First-principles data

Cr3Si-type Nb3Pt | PET-OMat-S (machine-learned potential) | unit cell volume 140.6 Å³ | number of formula units Z 2
BaZnCl4 (Pnna, no. 52) | r²SCAN+rVV10 | unit cell volume 670.1 Å³ | number of formula units Z 4
Sn3CSi12 (Fmm2, no. 42) | r²SCAN | unit cell volume 1328 Å³ | number of formula units Z 4
Hf5CuSn3 (P63/mcm) | PBE | unit cell volume 377.0 Å³ | number of formula units Z 2
MgGeAl2In2O8 (Cm, no. 8) | r²SCAN | unit cell volume 319.5 Å³ | number of atoms in the cell 28
MgZnO2 (R3m) | rigid-ion Morse (force field) | unit cell volume (hexagonal axes, 24 atoms) 285.1 Å³
Li3MgHf8Zr4N16 (Fmm2, no. 42) | r²SCAN | unit cell volume (128 atoms) 1464 Å³ | volume per atom 11.44 Å³
monoclinic As2Se3 (P21/c) | r²SCAN+rVV10 | unit cell volume 523.0 Å³ | number of atoms in the cell 20 | volume per atom 26.15 Å³
LuCoTl2 (Pmma) | r²SCAN | unit cell volume (Z = 4) 357.1 Å³ | volume per atom 22.32 Å³
Cu2CdSnS2Se2 (Pc, no. 7) | r²SCAN | unit cell volume 365.2 Å³ | number of formula units Z 2
Sc8FeCu2 (C2/m, no. 12) | MACE-MPA-0 (machine-learned potential) | unit cell volume 443.1 Å³ | number of formula units Z 2
V8NiPd2Pt (C2/m) | HSE06 | unit cell volume 317.6 Å³ | number of atoms in the cell 24
TiO2(B) (C2/m, no. 12) | CHGNet 0.3.0 (machine-learned potential) | unit cell volume 293.8 Å³ | number of formula units Z 8
Al5P3Sb2 (I-4m2, no. 119) | r²SCAN+D4 | unit cell volume (20 atoms) 471.3 Å³
SrAl2SnO6 (I-42m, no. 121) | PBEsol | unit cell volume (Z = 2) 207.4 Å³
SrScIn4O8 (R3m) | r²SCAN | unit cell volume (hexagonal axes) 609.8 Å³ | number of formula units Z 3 | volume per atom 14.52 Å³
Li3NbS4 (P-43m, no. 215) | r²SCAN+rVV10 | unit cell volume (8 atoms) 215.3 Å³
Sc4O (Cmm2, no. 35) | r²SCAN | unit cell volume 387.6 Å³ | number of atoms in the cell 20
Ag2Hg2SiSeS4 (P21, no. 4) | r²SCAN | unit cell volume 473.0 Å³ | number of formula units Z 2
low-temperature lawsonite CaAl2Si2O7(OH)2·H2O (Pna21, no. 33) | r²SCAN | unit cell volume 671.8 Å³ | number of formula units Z 4
CrFeB2 (Amm2, no. 38) | HSE06 (remark: doubtful) | unit cell volume 66.74 Å³ | number of atoms in the cell 8 | volume per atom 8.342 Å³
SmBi2O4Cl (P4/mmm) | HSE06 | unit cell volume 136.9 Å³ | number of formula units Z 1 | volume per atom 17.11 Å³
BN (P63/mmc, no. 194) | r²SCAN | unit cell volume 37.68 Å³ | number of formula units Z 2 | volume per atom 9.420 Å³
Hf4Pd4BiSb3 (Fmm2, no. 42) | HSE06+D3(BJ) | unit cell volume 1016 Å³ | number of atoms in the cell 48 | volume per atom 21.16 Å³
PtNi3Al4 (Im-3m, no. 229) | MACE-MPA-0 (machine-learned potential) | unit cell volume (Z = 2) 204.8 Å³ | volume per atom 12.80 Å³
Co3Cu2Al2 (R3m, no. 160) | PBEsol | unit cell volume (hexagonal axes) 250.4 Å³ | number of formula units Z 3 | volume per atom 11.92 Å³
Ti3Nb2Ru3 (Cmmm, no. 65) | r²SCAN | unit cell volume (Z = 2) 246.7 Å³ | volume per atom 15.42 Å³
ScSbS3 (P21/m, no. 11) | r²SCAN | unit cell volume 241.6 Å³ | number of atoms in the cell 10 | volume per atom 24.16 Å³
Zr2Ni3Ir (R-3m, no. 166) | mBEEF | unit cell volume (hexagonal axes) 256.0 Å³ | number of formula units Z 3
Zr3Ta2Nb2N7 (R3m, no. 160) | PET-OMAD-S (machine-learned potential) | unit cell volume (hexagonal axes, Z = 3) 462.5 Å³
Ca3SeO6 (R-3) | TM | unit cell volume (hexagonal axes, 30 atoms) 368.4 Å³
TiCoSi (P-62m, no. 189) | RPBE | unit cell volume 119.8 Å³ | number of formula units Z 3 | volume per atom 13.31 Å³